Simulation summary

1. Ga2BiAs (I-42d): r2SCAN+rVV10 ΔE_hull 33 meV/atom, cohesive energy of the solid 3.10 eV/atom, electronic density of states at the Fermi level N(EF) 0.001 per eV per atom, unrenormalized Sommerfeld coefficient γ0 0.012 mJ/(mol K²), ρ 6.60 g/cm3, E_form (SOC) -0.170 eV/atom
2. La5Fe2Al3 (Cmcm): DFT-r2SCAN ΔE_hull 97 meV/atom, cohesive energy of the solid 4.17 eV/atom, electronic density of states at the Fermi level N(EF) 0.79 per eV per atom, unrenormalized Sommerfeld coefficient γ0 18.5 mJ/(mol K²), ρ 5.54 g/cm3
3. Rb2AgCuBr4Cl2 (I4/mmm): r2SCAN+U+rVV10 ΔE_hull 22 meV/atom, electronic density of states at the Fermi level N(EF) 0.17 per eV per atom, unrenormalized Sommerfeld coefficient γ0 4.1 mJ/(mol K²), ρ 4.44 g/cm3
4. RhIr2 (P4/mmm): DFT-r2SCAN ΔE_hull 13 meV/atom, cohesive energy of the solid 6.58 eV/atom, electronic density of states at the Fermi level N(EF) 0.98 per eV per atom, unrenormalized Sommerfeld coefficient γ0 6.90 mJ/(mol K²), ρ 19.22 g/cm3, E_form (SOC) -0.024 eV/atom
5. SrCa2Ag (Pnma): DFT-r2SCAN ΔE_hull 12 meV/atom, cohesive energy of the solid 2.37 eV/atom, electronic density of states at the Fermi level N(EF) 0.76 per eV per atom, unrenormalized Sommerfeld coefficient γ0 7.12 mJ/(mol K²), ρ 3.11 g/cm3
6. NbFe4Rh (F-43m): DFT-r2SCAN ΔE_hull 61 meV/atom, cohesive energy of the solid 5.18 eV/atom, electronic density of states at the Fermi level N(EF) 1.02 per eV per atom, unrenormalized Sommerfeld coefficient γ0 14.34 mJ/(mol K²), ρ 8.89 g/cm3
7. Ba3Pt4Bi4 (Immm): r2SCAN+rVV10 ΔE_hull 37 meV/atom, cohesive energy of the solid 4.51 eV/atom, electronic density of states at the Fermi level N(EF) 0.39 per eV per atom, unrenormalized Sommerfeld coefficient γ0 10.2 mJ/(mol K²), ρ 10.63 g/cm3, E_form (SOC) -0.687 eV/atom
8. Sc2Ni2Zn (P4/mbm): DFT-r2SCAN ΔE_hull 67 meV/atom, cohesive energy of the solid 4.19 eV/atom, electronic density of states at the Fermi level N(EF) 0.81 per eV per atom, unrenormalized Sommerfeld coefficient γ0 9.60 mJ/(mol K²), ρ 5.74 g/cm3
9. Ru3Ir5 (Pmm2): DFT-r2SCAN ΔE_hull 47 meV/atom, cohesive energy of the solid 6.81 eV/atom, electronic density of states at the Fermi level N(EF) 0.93 per eV per atom, unrenormalized Sommerfeld coefficient γ0 17.44 mJ/(mol K²), ρ 18.8 g/cm3, E_form (SOC) -0.003 eV/atom
10. CaLa3Sn12 (P4/mmm): DFT-r2SCAN ΔE_hull 15 meV/atom, cohesive energy of the solid 3.82 eV/atom, electronic density of states at the Fermi level N(EF) 0.57 per eV per atom, unrenormalized Sommerfeld coefficient γ0 21.6 mJ/(mol K²), ρ 7.13 g/cm3, E_form (SOC) -0.508 eV/atom
11. CaNb2F11 (Ibam): DFT-r2SCAN ΔE_hull 15 meV/atom, cohesive energy of the solid 5.28 eV/atom, electronic density of states at the Fermi level N(EF) 0.08 per eV per atom, unrenormalized Sommerfeld coefficient γ0 2.8 mJ/(mol K²), ρ 3.63 g/cm3
12. Ba3Au4Ga4 (Immm): DFT-r2SCAN ΔE_hull 39 meV/atom, cohesive energy of the solid 3.49 eV/atom, electronic density of states at the Fermi level N(EF) 0.62 per eV per atom, unrenormalized Sommerfeld coefficient γ0 16.2 mJ/(mol K²), ρ 8.64 g/cm3, E_form (SOC) -0.669 eV/atom
13. Sr3Al2Si4 (C2/m): DFT-r2SCAN ΔE_hull 11 meV/atom, cohesive energy of the solid 3.91 eV/atom, electronic density of states at the Fermi level N(EF) 0.05 per eV per atom, unrenormalized Sommerfeld coefficient γ0 0.99 mJ/(mol K²), ρ 3.34 g/cm3
14. Ba3Pd8Ag (R3m): DFT-r2SCAN ΔE_hull 51 meV/atom, cohesive energy of the solid 3.95 eV/atom, electronic density of states at the Fermi level N(EF) 0.50 per eV per atom, unrenormalized Sommerfeld coefficient γ0 14.2 mJ/(mol K²), ρ 9.25 g/cm3
15. Pr5Zr3Ni16As12 (P-62m): DFT-r2SCAN ΔE_hull 0.0 meV/atom, electronic density of states at the Fermi level N(EF) 0.50 per eV per atom, unrenormalized Sommerfeld coefficient γ0 42.5 mJ/(mol K²), ρ 8.24 g/cm3
16. YTi2Pd9 (P4/mmm): DFT-r2SCAN ΔE_hull 0.0 meV/atom, cohesive energy of the solid 4.94 eV/atom, electronic density of states at the Fermi level N(EF) 0.14 per eV per atom, unrenormalized Sommerfeld coefficient γ0 4.1 mJ/(mol K²), ρ 10.18 g/cm3
17. Sc4RuPt2 (R-3m): DFT-r2SCAN ΔE_hull 9 meV/atom, cohesive energy of the solid 5.86 eV/atom, electronic density of states at the Fermi level N(EF) 0.50 per eV per atom, unrenormalized Sommerfeld coefficient γ0 8.19 mJ/(mol K²), ρ 8.34 g/cm3, E_form (SOC) -1.029 eV/atom
18. InHf4Te8 (R-3m): r2SCAN+rVV10 ΔE_hull 45 meV/atom, cohesive energy of the solid 4.66 eV/atom, electronic density of states at the Fermi level N(EF) 0.34 per eV per atom, unrenormalized Sommerfeld coefficient γ0 10.4 mJ/(mol K²), ρ 7.18 g/cm3, E_form (SOC) -0.853 eV/atom
19. La3Al3Sn2 (Cmcm): DFT-r2SCAN ΔE_hull 78 meV/atom, cohesive energy of the solid 4.26 eV/atom, electronic density of states at the Fermi level N(EF) 0.54 per eV per atom, unrenormalized Sommerfeld coefficient γ0 10.08 mJ/(mol K²), ρ 5.42 g/cm3, E_form (SOC) -0.625 eV/atom
20. MgPd2Si (Pnma): DFT-r2SCAN ΔE_hull 15 meV/atom, cohesive energy of the solid 4.32 eV/atom, electronic density of states at the Fermi level N(EF) 0.37 per eV per atom, unrenormalized Sommerfeld coefficient γ0 3.48 mJ/(mol K²), ρ 7.05 g/cm3
21. Na2Po5 (C2/m): r2SCAN+rVV10 ΔE_hull 91 meV/atom, cohesive energy of the solid 2.43 eV/atom, electronic density of states at the Fermi level N(EF) 0.42 per eV per atom, unrenormalized Sommerfeld coefficient γ0 7.00 mJ/(mol K²), ρ 7.24 g/cm3, E_form (SOC) -0.311 eV/atom
22. zirconium triiodide (ZrI3) (P6_3/mcm): r2SCAN+rVV10 ΔE_hull 0.0 meV/atom, cohesive energy of the solid 3.69 eV/atom, electronic density of states at the Fermi level N(EF) 0.35 per eV per atom, unrenormalized Sommerfeld coefficient γ0 3.28 mJ/(mol K²), ρ 5.18 g/cm3, E_form (SOC) -1.091 eV/atom [measured: density 5.18 g/cm³ (hexagonal), formation enthalpy -431 kJ/mol, or -1.12 eV/atom (hexagonal)]
23. Ce2HfTaN5 (Cmc2_1): DFT-r2SCAN ΔE_hull 37 meV/atom, cohesive energy of the solid 6.82 eV/atom, electronic density of states at the Fermi level N(EF) 0.27 per eV per atom, unrenormalized Sommerfeld coefficient γ0 5.76 mJ/(mol K²), ρ 9.47 g/cm3, E_form (SOC) -1.679 eV/atom
24. ZrNbCo (Fmmm): DFT-r2SCAN ΔE_hull 106 meV/atom, cohesive energy of the solid 5.72 eV/atom, electronic density of states at the Fermi level N(EF) 0.93 per eV per atom, unrenormalized Sommerfeld coefficient γ0 6.60 mJ/(mol K²), ρ 8.10 g/cm3